{"formula": "MgCo2Mn2O8", "sg": "Imm2", "case": "start: r²SCAN", "xc": "spin-polarised G₀W₀@r²SCAN (with PBEsol+U's spin-orbit coupling added)", "QP gap E_g (G0W0/r2SCAN, with spin-orbit interaction) [eV]": 2.16, "conduction band edge spin splitting (r2SCAN+G0W0 with SOC) [eV]": 0.00, "position of the lowest empty d state relative to the CBM from r²SCAN-based G₀W₀ with spin-orbit coupling [eV]": 0.00}